DFT results

Q: What does HSE06+SOC give for holes in Sr2ZnAs2 [Cmc21]?
A: The (PF/τ)_max (300 K, abs(S) ≥ 100 μV/K) is 3.8 ×10¹⁰ W/(m K² s).

Q: What does HSE06 hybrid DFT give for Se on the As site (Se_As) in monoclinic As₂Se₃ [P2₁/c, No. 14] (at (0.37, 0.2, 0.76) on a 4e lattice site)?
A: The (+/0) CTL above the VBM is 0.93 eV, the (+/0) CTL below the CBM is 1.14 eV, the (0/−) CTL above the VBM is 1.01 eV and the (0/−) CTL below the CBM is 1.06 eV.

Q: What does r2SCAN+rVV10 give for C12H24MnN10O10 [P-1]?
A: The average Bader volume per Mn atom is 10.2 Å^3, the average Bader volume per C atom is 6.9 Å^3, the average Bader volume per O atom is 17.6 Å^3, the average Bader volume per N atom is 12.4 Å^3 and the average Bader volume per H atom is 3.8 Å^3.

In the lab, AuI (P42/ncm) shows a formation enthalpy of 0 eV/atom (298 K).
Task: estimate the PET-MAD (a learned potential that was trained on r2SCAN), at its own relaxed structure and not DFT's result for AuI [P42/ncm].
Answer: heat of formation -0.08 eV atom⁻¹

Task: estimate the r2SCAN+rVV10 with HSE06 band edges result for Lu₂SiO₅(201̄) deposited on BP(110).
Answer: hole barrier from the film into the substrate -3.47 eV and electron barrier from the substrate into the film 1.10 eV

Task: estimate the r2SCAN meta-GGA result for hexagonal LaTiB₄ [P6/mmm, No. 191].
Answer: interband ε2 averaged over 800–2500 nm 24

Task: estimate the r2SCAN+rVV10 result for tetragonal BaTiSe₂S [P4/mmm, No. 123].
Answer: minimum titanium–sulfur bond distance d_min 2.37 angstrom, minimum titanium–selenium bond distance d_min 2.54 angstrom and minimum barium–selenium bond distance d_min 3.47 angstrom

Experiment gives EuS (Fm-3m) a Debye temperature of 262 K (cubic).
Q: What does HSE06 hybrid DFT give for rock-salt EuS [Fm-3m]?
A: The θ_Debye is 277 K.